Simulation summary

We ran DFT (r2SCAN) on MnFePd4 (space group Cmmm) and found that its net magnetic moment is 0.00 μB per atom.